Computed values

Ba1 Cu2 Si1 Te4 (space group I222), hole-type charge carriers; r²SCAN+SOC (remark: The undoped crystal's own electrons and holes change the coefficient by 10 μV/K or more up to 10¹⁹ per cm³ at 300 K, up to 10¹⁹ at 600 K and up to 10²⁰ at 900 K, and the second set's often at heavier doping and lower temperature too. Those values, of which some even have their sign reversed, hang on the gap, and on giving electrons and holes the same relaxation time. r2SCAN usually makes a gap too narrow. HSE06 gives these bands a gap of 0.59 eV); Seebeck coefficient at 300 K and a carrier concentration of 1e+18 cm⁻³ 71 μV K⁻¹; Seebeck coefficient at 300 K and a carrier concentration of 1e+19 cm⁻³ 200 μV K⁻¹; Seebeck coefficient at 300 K and a carrier concentration of 1e+20 cm⁻³ 71 μV K⁻¹
Ga2 Ge1 Nb5 (space group I4/mcm); DFT (r2SCAN); volume-normalized absorption cross section of a small nanosphere in water (400–700 nm) 12 μm²/μm³; volume-normalized absorption cross section of a small nanosphere in water (700–1350 nm) 4.7 μm²/μm³
Br2 H1 La1 (space group R3m), at the lattice parameters of LaHCl$_{2}$; optB88-vdW; minimum optical phonon frequency ω$_{min}$ at the Γ point (imaginary modes negative) 120.7 1/cm
Mo1 Ru1 (space group P$\bar{3}$m1); DFT (r2SCAN); cell volume per atom 14.7 Å³ per atom
Ag9BS6 (space group P1); DFT (r2SCAN); hull distance 0.0 meV/atom; energy of cohesion 3.30 eV/atom; ρ 6.51 g/cm^3
Au2 Cu1 Sc3 Zn3 (space group P31m), neutral H$_\text{i}$ defect, 27-atom supercell; BEEF-vdW; DOS near E$_{F}$ (about ±0.4 eV) 0.643 states/eV per atom
pyrite-type MnTe2 (space group Pa-3); r²SCAN+rVV10; elastic constant C$_{11}$ 82.4 GPa; elastic constant C$_{12}$ 24.7 GPa; elastic constant C$_{44}$ 28.9 GPa
Ba1 Fe1 K2 O4 (space group I$\bar{4}$); r²SCAN+U; 3p orbital population per K atom (occupied states) 6.0; VBM-referenced center of mass of the occupied K 3p partial DOS -12.48 eV; 5p orbital population per Ba atom (occupied states) 5.8; VBM-referenced center of mass of the occupied Ba 5p partial DOS -10.73 eV; 3d orbital population per Fe atom (occupied states) 5.7; VBM-referenced center of mass of the occupied Fe 3d partial DOS -4.57 eV
ZnBeCr4S8 (space group F-43m); DFT (r2SCAN); V$_{zz}$(Zn) 0.147 ×10²¹ V/m²; asymmetry parameter of the electric field gradient at Zn 0.00; Zn quadrupolar coupling constant C$_{Q}$ (absolute value) 0.434 MHz; highest zero-field quadrupole resonance frequency of the Zn nuclei 0.130 MHz; V$_{zz}$(Be) 0.017 ×10²¹ V/m²; asymmetry parameter of the electric field gradient at Be 0.00
Fr2 I5 Mo1 O1 (space group I4mm), -4.5% strain along [110], no Poisson relaxation; DFT (PBEsol) (remark: not the ground state; without LO-TO splitting); ω$_{max}$(Γ) 957 1/cm
Fe1 Ir2 Nb1 (space group P4/mmm); DFT (r2SCAN); incompressibility 266 GPa
Ge1 Mg2 O6 Si1 (space group Cc), +2.4% strain along [001], no Poisson relaxation; DFT (r2SCAN); average nearest-neighbor distance 1.753 Å; distance from magnesium to the closest atom in its first coordination shell 2.017 Å; longest Mg bond length in the first coordination shell 2.519 Å